First-principles data

formula; symmetry; functional; remark; result
PNF2; No. 36; r2SCAN+rVV10; -; "cell volume 211.4 Å³; number of atoms in the cell 16"
CsCl-type CuY; -; GGA-PBEsol; -; "unit-cell volume 39.36 Å³; number of atoms in the cell 2; volume per atom 19.68 Å³"
FePtPdNi; I-4m2; EAM (force field); -; cell volume V (Z = 2) 102.9 Å³
Mn3MoTe4; No. 215; GGA-PBEsol; doubtful; "unit cell volume 199.1 Å³; number of formula units Z 1"
Rh3Sr2Sb; No. 166; r²SCAN; -; "conventional cell volume (hexagonal axes) 368.1 Å³; number of atoms in the cell 18"
NiCo3Si8; No. 166; PET-OMAD-S (machine-learned potential); -; "unit cell volume (hexagonal axes) 452.8 Å³; number of atoms in the cell 36"
TiAu3NaTe4; No. 215; GGA-PBEsol; -; "unit cell volume 265.3 Å³; number of formula units Z 1"
Rh2Ru4Ta4TiCsSb6; No. 164; optB86b-vdW; -; "conventional cell volume 387.9 Å³; number of atoms in the cell 18; volume per atom 21.55 Å³"
Hf2TeO6; No. 14; r2SCAN+rVV10; -; conventional cell volume (72 atoms) 897.1 Å³
Y2CS; No. 160; r²SCAN; -; "unit-cell volume (hexagonal axes) 230.0 Å³; number of atoms in the cell 12"
TiCr2AlC2; P63/mmc; r²SCAN; -; unit cell volume (Z = 2) 133.6 Å³
InSb; No. 129; GGA-PBEsol; -; "unit cell volume (4 atoms) 110.2 Å³; volume per atom 27.54 Å³"